HSE06 hybrid DFT run on Ga3In2P5 (C2), neutral antisite Ga on the In sublattice (GaIn), simulation box of 30 atoms finished: calculated widest gap near the Fermi level = 2.079 eV, calculated gap between filled and empty levels = 2.079 eV; vs measured: Ga0.6In0.4P (alloy, F-43m): optical gap 1.85 eV (continuous film 3-3.5 nm thick on GaP(111), ion-implanted and annealed, light absorption edge extrapolation)
HSE06+D3(BJ) run on In7GaTe2Se6 (P3m1) finished: calculated widest gap near the Fermi level = 1.056 eV, calculated gap between filled and empty levels = 1.056 eV
HSE06 hybrid DFT run on Cd4HgSSe4 (Imm2), neutral Se interstitial, 30-atom cell finished: calculated widest gap near the Fermi level = 1.215 eV, calculated gap between filled and empty levels = 1.215 eV
HSE06 hybrid DFT run on β-FeLiO4P, neutral Fe vacancy defect (VFe), simulation box of 28 atoms finished: calculated widest gap near the Fermi level = 1.362 eV, calculated gap between filled and empty levels = 1.111 eV, net spin moment of the cell = 14 μB, largest spin moment on one atom = 4.212 μB
DD-r2SCANH run on GeMnNa2O4 (Pc), Sb substituting for Mn (SbMn), 1/4 substitution finished: calculated widest gap near the Fermi level = 2.379 eV, calculated gap between filled and empty levels = 2.311 eV, net spin moment of the cell = 16 μB, largest spin moment on one atom = 4.311 μB
HSE06 hybrid DFT run on Fe2K6O5 (Cm) finished: calculated widest gap near the Fermi level = 2.657 eV, calculated gap between filled and empty levels = 2.657 eV, largest spin moment on one atom = 3.410 μB
HSE06 hybrid DFT run on α-O2Te (P41212), Ir substituting for Te (IrTe), with 12.5% iridium (remark: doubtful) finished: calculated widest gap near the Fermi level = 1.391 eV, calculated gap between filled and empty levels = 1.354 eV; vs measured: undoped O2Te (α, P41212): optical gap 3.75 eV
HSE06 hybrid DFT run on K2LiSb (Cmcm), neutral K vacancy defect (VK), simulation box of 32 atoms finished: calculated widest gap near the Fermi level = 1.122 eV, calculated gap between filled and empty levels = 0.039 eV, largest spin moment on one atom = 0.217 μB
HSE06 hybrid DFT run on Ga2AlPAs2 (C2) finished: calculated widest gap near the Fermi level = 2.093 eV, calculated gap between filled and empty levels = 2.093 eV
ωB97X run on H10MgO10P2 (P-1), N substituting for P (NP), 1/4 substitution finished: calculated widest gap near the Fermi level = 11.77 eV, calculated gap between filled and empty levels = 11.77 eV
HSE12 run on CdGe2O5 (P-1) finished: calculated widest gap near the Fermi level = 4.150 eV, calculated gap between filled and empty levels = 4.150 eV
PBEsol0 run on Cl12NiSc7 (R-3), Ca substituting for Sc (CaSc) (next to 6 Cl), 1/14 substitution (remark: doubtful) finished: calculated widest gap near the Fermi level = 1.846 eV, calculated gap between filled and empty levels = 1.846 eV
HSE06 hybrid DFT run on In3Al4P6As (Cm), neutral In vacancy (site 3 of 3), 42-atom cell (remark: doubtful: the moment doesn't fit the electron count, so bands are partly filled on this k-mesh) finished: calculated widest gap near the Fermi level = 1.079 eV, calculated gap between filled and empty levels = 0.000 eV, net spin moment of the cell = 2 μB, largest spin moment on one atom = 0.467 μB
N12 run on Cd4Se2Te3Zn (Imm2), neutral Cd vacancy defect (VCd) (site 4 of 4), simulation box of 30 atoms (remark: doubtful: the moment doesn't fit the electron count, so bands are partly filled on this k-mesh) finished: calculated widest gap near the Fermi level = 0.625 eV, calculated gap between filled and empty levels = 0.000 eV
DD-r2SCANH run on MgCdZn8Te10 (P1), neutral Te vacancy (site 6 of 10), 40-atom cell finished: calculated widest gap near the Fermi level = 2.218 eV, calculated gap between filled and empty levels = 2.218 eV
r2SCAN meta-GGA run on Ca2MnO6Sb (C2/m), Ge substituting for Sb (GeSb), 1/4 substitution (remark: not the ground state) finished: calculated widest gap near the Fermi level = 0.998 eV, calculated gap between filled and empty levels = 0.000 eV
HLE17 run on TiGaF5 (C2/c), La substituting for Ti, 1 in 4 (remark: doubtful) finished: calculated widest gap near the Fermi level = 1.883 eV
DD-r2SCANH run on 2H-BaNiO3 (P63/mmc), Br substituting for O (BrO), with 5.56% bromine finished: calculated widest gap near the Fermi level = 1.362 eV, calculated gap between filled and empty levels = 0.945 eV, net spin moment of the cell = 1 μB, largest spin moment on one atom = 0.630 μB
HSE06 hybrid DFT run on X1-Gd2O5Si finished: calculated widest gap near the Fermi level = 6.372 eV, calculated gap between filled and empty levels = 6.372 eV, largest spin moment on one atom = 6.936 μB; vs measured: band gap 5.95 eV (monoclinic, single crystal)
optB88-vdW run on BaF6GaNa (P312), neutral interstitial Ga (Ga(i)), simulation box of 27 atoms finished: calculated widest gap near the Fermi level = 2.400 eV, calculated gap between filled and empty levels = 0.599 eV
HSE06 hybrid DFT run on Ga6AlP4As3 (Imm2) finished: calculated widest gap near the Fermi level = 2.050 eV, calculated gap between filled and empty levels = 2.050 eV
r2SCAN meta-GGA run on delafossite LaCuO2 (R-3m), Bi substituting for Cu, 1 in 8 finished: calculated widest gap near the Fermi level = 1.041 eV, calculated gap between filled and empty levels = 0.322 eV
HSE06 hybrid DFT run on BaBr2H (P2/m), neutral O interstitial (O(i)), simulation box of 32 atoms finished: calculated widest gap near the Fermi level = 5.768 eV, calculated gap between filled and empty levels = 5.768 eV
r2SCAN+D3(BJ)-ATM run on Ba2GeP2 (P21/c), B substituting for Ge (BGe), 1/8 substitution finished: calculated widest gap near the Fermi level = 0.307 eV, calculated gap between filled and empty levels = 0.175 eV